Simulation summary

According to HSEsol, NaBaInP2 [I-4m2] has a conventional cell volume of 244.0 Å³, a number of formula units Z of 2 and a volume per atom of 24.40 Å³.
According to AM05, Al5P4As [Cm, no. 8] has a conventional cell volume of 424.1 Å³, a number of formula units Z of 2 and a volume per atom of 21.21 Å³.
At the MACE-MPA-0 (machine-learned potential) level, PdGdMg2 [I4/mmm, no. 139] (remark: doubtful) shows a conventional cell volume (Z = 2) of 171.2 Å³.
At the DFT-HSE06 level, SnAg4 [I4/m, no. 87] shows a conventional cell volume of 187.7 Å³ and a number of formula units Z of 2.
At the DFT-PBEsol level, Cd3ZnTe3S [Cm, no. 8] shows a conventional cell volume of 478.2 Å³ and a number of formula units Z of 2.
According to r2SCAN+rVV10, HfY3Cs3S8 [R-3m, no. 166] has a conventional cell volume (hexagonal axes) of 1324 Å³, a number of atoms in the cell of 45 and a volume per atom of 29.42 Å³.
At the PET-OMat-S (machine-learned potential) level, Hf3V2CN4 [R-3m] shows a conventional cell volume (hexagonal axes) of 320.3 Å³ and a number of formula units Z of 3.
According to r2SCAN+rVV10, Zr2N2Po [P6_3/mmc, no. 194] has a conventional cell volume of 172.6 Å³ and a number of formula units Z of 2.
According to HSE12, WRu2Ni [P4/mmm] has a conventional cell volume (4 atoms) of 52.05 Å³.
At the DFT-PBEsol level, Nb3TaS8 [P2/m, no. 10] shows a conventional cell volume of 227.2 Å³ and a number of formula units Z of 1.
At the DFT-PBEsol level, MgAuF3 [Pm-3m] shows a conventional cell volume of 60.57 Å³ and a number of formula units Z of 1.
At the r2SCAN-L level, NbCsCl6 [R-3, no. 148] shows a conventional cell volume (hexagonal axes, Z = 3) of 688.6 Å³.
According to rMS-RPBEl, SrBaTe2O6 [R-3, no. 148] has a conventional cell volume (hexagonal axes) of 619.3 Å³ and a number of formula units Z of 3.
At the DFT (LDA) level, Sn2SSe3 [P3m1, no. 156] shows a conventional cell volume of 142.2 Å³ and a number of formula units Z of 1.
At the DFT-HSE06 level, Ga2Au2Pd3 [C2/m, no. 12] shows a conventional cell volume of 225.1 Å³ and a number of formula units Z of 2.
At the r2SCAN0 level, InRhNbLi [F-43m, no. 216] shows a conventional cell volume (Z = 4) of 246.0 Å³.
At the optB86b-vdW level, W2SiSe2S4 [P-3m1, no. 164] shows a conventional cell volume of 170.1 Å³, a number of atoms in the cell of 9 and a volume per atom of 18.90 Å³.
According to DFT-PBEsol, ZrHf7C2N2 [C2, no. 5] has a conventional cell volume of 378.3 Å³ and a number of formula units Z of 2.
At the DFT-PBEsol level, MgGa4 [I4/m] shows a conventional cell volume of 178.9 Å³, a number of atoms in the cell of 10 and a volume per atom of 17.89 Å³.
At the HSEsol level, GeS2 [Fdd2, no. 43] shows a conventional cell volume of 1978 Å³ and a number of formula units Z of 24.
At the DFT-r2SCAN level, Ta3Zn3N [Fd-3m] shows a conventional cell volume of 1548 Å³, a number of atoms in the cell of 112 and a volume per atom of 13.82 Å³.
According to PET-OMAD-S+D3(BJ) (machine-learned potential), Bi4Sb4Se3S3Te6 [Pm, no. 6] has a conventional cell volume (20 atoms) of 548.4 Å³ and a volume per atom of 27.42 Å³.
According to r2SCAN+rVV10, Zr3Ge [I-42m] has a conventional cell volume of 669.1 Å³ and a number of atoms in the cell of 32.
According to PBE+U, TiSiO4 [R3m] has a conventional cell volume (hexagonal axes) of 1505 Å³ and a number of formula units Z of 12.